DFT results

| compound | space group | functional | interband transition threshold [eV] | fraction of incident sunlight absorbed by an opaque specimen [%] | T_vis of a 10 nm film [%] | hyperbolic window width [eV] | mean interband ε″ (800–2500 nm) |
|---|---|---|---|---|---|---|---|
| W3MoTe2Se4S2 | P3m1, #156 | r2SCAN+rVV10 | 1.11 | 61 | 31 | 0.00 | 1.1 |
| Cs3Hg2SnBr9 | P-3m1, #164 | r2SCAN+rVV10 | 0.88 | 76 | 87 | 0.00 | 6.0 |
| KGaGeTe3 | Cmcm, #63 | r2SCAN+rVV10 | 0.58 | 63 | 38 | 0.00 | 4.0 |
| CuTaS2 | P63/mmc, #194 | r²SCAN | 0.83 | 61 | 33 | 0.00 | 5.1 |